Calculated properties

crystal; symmetry; method; largest single-site spin moment (m_max) [μB]
CoGaF5; No. 63; DFT-r2SCAN; 2.780
Y3VO6; Cmc21; PBE+U; 1.870